DFT results

tetragonal BeZnSn2As4 in I-4, substitutional carbon impurity at the arsenic site (C_As); a hydrogen-like model (on r2SCAN's band mass) (remark: a hydrogen-like estimate); defect's acceptor level, above the valence-band top: 0.03 eV; defect's deepest level, from the nearer band edge: 0.03 eV
tetragonal Zr2VZn in P4/mmm; DFT-r2SCAN; interband ε2 (3 eV): 18; interband ε2 (5 eV): 8.8
rhombohedral Ge3Si in R3m, ε_biax = +2% in the (0001) plane, all other strains zero; DFT (LDA); computed smallest direct gap: 0.184 eV
orthorhombic Ag2AsSe2S in Cmc21; DFT-HSE06; computed band gap: 0.00 eV
Nb3Ru3Ir2 in Pmmm; DFT-r2SCAN; resistivity times mean free path along worst axis: 16.4 ×10⁻¹⁶ Ω m²
HgZn2SeTe2 in C222; DFT-PBEsol; density of states within about 0.2 eV of the Fermi level: 0.026 states/eV per atom
α-AgGaO2 in R-3m; DFT-r2SCAN; band gap's slope at 300 K (by vibrations at a fixed lattice): -0.23 meV/K; band gap's zero point shift (by vibrations at a fixed lattice): -171 meV; band gap's shift at 300 K (by vibrations at a fixed lattice): -204 meV
C7NBrF4 in Pna21; DFT-HSE06; computed band gap: 4.21 eV
triclinic Sr2Sn(Se4)(OH)6·6H2O in P-1; DFT-HSE06; computed least direct gap: 1.57 eV; computed band gap with spin-orbit coupling: 1.46 eV; computed least direct gap with spin-orbit coupling: 1.56 eV
rhombohedral CaZn4S4Se in R3m; r2SCAN+D4; computed smallest direct gap: 1.996 eV
tetragonal Ag2BeSiTe4 in I-4; r2SCAN+rVV10; formation energy: -0.17 eV/atom
orthorhombic Cu2ZnGeSe2S2 in Fmm2, absolute temperature 300 K; DFT-r2SCAN; frequency below which heat is carried (50%): 35 cm-1; frequency below which heat is carried (90%): 79 cm-1
tetragonal Ca2Cu4GeAs3 in P-4m2; DFT-r2SCAN; shear modulus: 32.5 GPa; Young's modulus: 86.8 GPa; Poisson ratio: 0.34; density: 6.02 g/cm³; hydrostatic bulk modulus: 87.7 GPa; universal anisotropy index: 0.19
orthorhombic IrCo3 in Imm2; DFT-HSE06; density of states within about 0.4 eV of the Fermi level: 0.374 states/eV per atom; spin polarisation near the Fermi level: -25.06 %; largest spin moment on one atom: 2.147 μB
tetragonal La2Pt4Ga3P in P-4m2; DFT-r2SCAN; states at the Fermi level: 0.55 per eV per atom
monoclinic AgIn2Po3I in Cm; r2SCAN+rVV10; hole mass (along b): 0.17 m_e; hole mass (at 3° from c): 1.2 m_e; hole mass (at 3° from the normal to the bc plane): 24 m_e
monoclinic Zr4IrPd3 in Pm; DFT-r2SCAN; colour CIELAB (L*): 76; colour CIELAB (a*): 0.00; colour CIELAB (b*): 4; colour CIELAB (C*): 4
orthorhombic Lu2ZrO5 in Cmcm; DFT-r2SCAN; rms displacement along one axis at 298 K (Lu): 0.062 Å; rms displacement along one axis at 298 K (Zr): 0.061 Å; rms displacement along one axis at 298 K (O): 0.084 Å
tetragonal SrZnPF in P4/nmm, substitutional praseodymium impurity at the strontium site (Pr_Sr), in the growth limit that most favours this defect; r2SCAN with HSE06 band edges (remark: further charges may be stable); formation energy with Fermi level in mid gap: 0.05 eV
orthorhombic La4BiTeS2 in Imma; r2SCAN+rVV10; interband ε2 (3 eV): 7.1; interband ε2 (5 eV): 7.4
pyrite FeS2; revPBE+D3; static dielectric constant: 25.8; vs experimental value: static permittivity = 26.31 (infrared reflectivity oscillator fit)
CsTlPuSe3 in P21/m; r2SCAN+rVV10; electrons per atom (filled shells, Cs 5p): 5.9; band centre from the valence band top (filled shells, Cs 5p): -8.40 eV; electrons per atom (filled shells, Tl 6s): 1.8; band centre from the valence band top (filled shells, Tl 6s): -4.08 eV; electrons per atom (filled shells, Tl 6p): 1.1; electrons per atom (filled shells, Pu 6d): 2.3
orthorhombic K2CaH3F in Immm; DFT-PBEsol (remark: without LO-TO splitting); highest zone-center phonon frequency: 1276 cm-1
tetragonal Tl3MnCl7 in P4/mbm; r2SCAN+U+rVV10; electrons per atom (filled shells, Tl 6s): 1.9; band centre from the valence band top (filled shells, Tl 6s): -3.09 eV; electrons per atom (filled shells, Tl 6p): 0.7; electrons per atom (filled shells, Mn 3d): 5.1; band centre from the valence band top (filled shells, Mn 3d): -4.38 eV; electrons per atom (filled shells, Cl 3p): 5.4